{"compound": "CdSe(11-20) (P6_3mc) covered by MoC(10-10) (P-6m2)", "method": "r2SCAN+rVV10", "minimum distance across the interface d_min [Å]": 1.96, "interfacial dipole [eV]": 0.70}
{"compound": "Fr2AgBr4", "space_group": "I4/mmm", "method": "r2SCAN+rVV10", "worst-axis ρ0λ [×10⁻¹⁶ Ω m²]": 874}
{"compound": "C18H10O4", "space_group": "No. 2", "method": "HSE06+D3(BJ)", "remark": "doubtful: the cell isn't fully relaxed", "calculated smallest direct gap [eV]": 2.315, "harmonic average of the effective mass of holes over crystal directions [m_0]": 0.977}
{"compound": "olivine-type Mg2SnS4", "system": "Sn-on-Mg antisite defect (Sn_Mg), position 4a, x/a = 0, y/b = 0, z/c = 0", "method": "r2SCAN with HSE06 band edges", "remark": "further charges may be stable", "unpaired-spin count for q = +2": 0.00, "unpaired-spin count for q = +1": 1, "unpaired-spin count for q = 0": 0.00}
{"compound": "NbPd9Sb2", "space_group": "No. 123", "method": "DFT-r2SCAN", "σ_abs/V for a small spherical nanoparticle in water at λ = 400–700 nm [μm²/μm³]": 13, "σ_abs/V for a small spherical nanoparticle in water at λ = 700–1350 nm [μm²/μm³]": 3.9}
{"compound": "Mg2SiO4", "space_group": "No. 227", "system": "biaxially strained by +3% in the (110) plane", "method": "SCAN+rVV10", "strain energy [meV atom⁻¹]": 20.97, "avg. in-plane stress (+ = tension) [GPa]": 11.91}
{"compound": "IrPtCuAl", "space_group": "F-43m", "method": "HSEsol", "calculated bandgap [eV]": 0.00}
{"compound": "Li3BaSb2", "space_group": "No. 12", "method": "r2SCAN+rVV10", "EFG Vzz (Ba) [×10²¹ V/m²]": 2.12, "(Vxx − Vyy)/Vzz at the Ba site": 0.67, "Ba quadrupolar coupling magnitude [MHz]": 12.1, "highest NQR transition frequency for Ba [MHz]": 6.49}
{"compound": "IrAsO4", "space_group": "No. 109", "method": "rMS-RPBEl", "E_f [eV atom⁻¹]": -0.65}
{"compound": "NbB2/InGaP2(001) stack", "method": "DFT-r2SCAN", "energy per unit interface area [J/m^2]": 0.96}
{"compound": "MgGeP2(100) (I-42d) covered by B13C2(01-12) (R-3m)", "method": "r2SCAN+rVV10", "minimum distance across the interface d_min [Å]": 1.89, "interfacial dipole [eV]": -0.17}
{"compound": "Ba3CrN3", "space_group": "No. 176", "system": "electron transport", "method": "r2SCAN+SOC", "remark": "The undoped crystal's own electrons and holes change the coefficient by 10 μV/K or more up to 10²⁰ per cm³ at 300 K, up to 10²¹ at 600 K and up to 10²¹ at 900 K, and the second set's often at heavier doping and lower temperature too. Those values hang on the overlap, and on giving electrons and holes the same relaxation time. r2SCAN can close a real gap. HSE06 gives these bands no gap", "maximum power factor divided by relaxation time at 300 K [×10¹⁰ W/(m K² s)]": 0.64, "maximum power factor divided by relaxation time at 600 K [×10¹⁰ W/(m K² s)]": 1.4, "maximum power factor divided by relaxation time at 900 K [×10¹⁰ W/(m K² s)]": 2.5}